{"compound": "beta-GaS", "system": "Ga vacancy defect", "method": "HSE06", "remark": "further charges may be stable", "(0/-) level relative to the valence band maximum [eV]": 0.24, "(0/-) level's depth below the conduction band minimum [eV]": 2.10}
{"compound": "ZnIn2Te3S", "space_group": "P1", "system": "at 300 K", "method": "r2SCAN+rVV10", "Λ_median of heat-carrying phonons [nm]": 79, "median phonon group velocity (heat-carrying modes) [km s⁻¹]": 1.7, "median relaxation time τ of the heat carriers [ps]": 41}
{"compound": "amorphous HfO2", "system": "interstitial Pt, mean over sites", "method": "r²SCAN", "remark": "the same calculation in HSE06 failed its lab check; a learned potential made the glass", "(4+/3+) level relative to the valence band maximum [eV]": 0.58, "(3+/2+) level relative to the valence band maximum [eV]": 0.50, "(2+/+) level relative to the valence band maximum [eV]": 2.02, "(+/0) level relative to the valence band maximum [eV]": 1.47, "(0/-) level relative to the valence band maximum [eV]": 3.73, "(4+/2+) level relative to the valence band maximum [eV]": 0.54}
{"compound": "BaSrCa₂Cl₈", "space_group": "P2/m", "method": "r2SCAN+rVV10 shifted to the HSE06 gap", "photon energy at which the direct absorption coefficient reaches 1 μm⁻¹ [eV]": 6.86, "calculated absorption onset relative to the band gap [eV]": 0.19, "photon energy at which the direct absorption coefficient reaches 10 μm⁻¹ [eV]": 7.44, "direct contribution to the absorption coefficient at 589 nm [per μm]": 0.00, "ideal solar conversion efficiency of a 0.5 micron thick PV cell without phonon-assisted absorption [%]": 0.0}
{"compound": "Zn3TeS2", "space_group": "Cc", "system": "S vacancy, site 4a at 0.4 0.26 0.64", "method": "r2SCAN with HSE06 band edges", "zero-phonon line for hole capture in charge state +1 [eV]": 1.65, "average phonon energy for hole capture in charge state +1 [meV]": 13, "classical barrier for nonradiative hole capture in charge state +1 [eV]": 0.11}
{"compound": "Ni₂Rh₄Zn", "space_group": "C2/m", "method": "r2SCAN + SOC", "dimensionless magnetic hardness (κ)": 1.29, "upper bound on (BH)_max [kJ/m³]": 44, "spin part of the magnetisation [T]": 0.47}
{"compound": "Li2Cu2TiTe4", "space_group": "C2/m", "method": "r2SCAN+rVV10", "total magnetic moment per atom [μB per atom]": 0.00}
{"compound": "C₂₀H₂₈Ag₂N₄O₁₀S₂", "space_group": "P1̄", "method": "r2SCAN+rVV10 shifted to the HSE06 gap", "photon energy at which the direct absorption coefficient reaches 1 μm⁻¹ [eV]": 4.11, "calculated absorption onset relative to the band gap [eV]": 0.44, "photon energy at which the direct absorption coefficient reaches 10 μm⁻¹ [eV]": 4.99, "direct contribution to the absorption coefficient at 589 nm [per μm]": 0.00, "ideal solar conversion efficiency of a 0.5 micron thick PV cell without phonon-assisted absorption [%]": 0.0}